We ran r²SCAN+rVV10 on Th2OsI (R-3m) and found that its density is 10.41 g/cm³, its energy above competing phases is -22 meV/atom, its cohesive energy is 6.47 eV/atom and its states at Fermi level is 0.61 per eV per atom.